First-principles data

Task: estimate the hybrid DFT (HSE06) result for the germanium 3d5/2 core state in olivine-type calcium orthogermanate.
Answer: EB referred to the valence-band maximum (VBM) 27.85 eV

Q: What does DFT (r2SCAN) give for WErO₄Br (P1̄, triclinic)?
A: The conduction-band effective mass at 24° to the b direction is 1.4 m₀, the electron effective mass at 22° from the normal to the bc plane is 1.8 m₀ and the electron mass 15° off the [011] direction is 2.3 m₀.